Simulation summary

Cs3MnBr5 (space group No. 140); r2SCAN+rVV10 (remark: the magnetic order is undecided); total magnetic moment: 0.00 μB per formula unit
NdZnSbO (space group No. 129); DFT-LDA (remark: other calculations of this phase find no net moment); net magnetic moment: 3.10 μB/formula unit
Pb16RhTi15O48 (space group No. 107); r2SCAN meta-GGA (remark: the magnetic order is undecided); net magnetic moment: 1.00 μB per formula unit
MgErNi4 (space group F-43m); mBEEF (remark: other calculations of this phase find no net moment); net magnetic moment: 3.61 μB per formula unit
LaMgSi (space group Pnma); r2SCAN meta-GGA; magnetic moment per formula unit: 0.00 μB
Ag2CoGe2O6 (space group No. 43); r2SCAN meta-GGA (remark: another spin order may be lower); net magnetic moment per f.u.: 3.00 μ_B
ScTcAl2 (space group Fm-3m); r2SCAN meta-GGA; total spin moment per formula unit: 0.00 μB
Ta19Ir18Cu3 (space group No. 25); r2SCAN meta-GGA; total spin moment: 0.00 μB/formula unit